Pr3Cu4Sn4 (Immm)
functional: phonons alone in r2SCAN, at 300 K
electron mean free path λ at 300 K (r2SCAN): 14.7 nm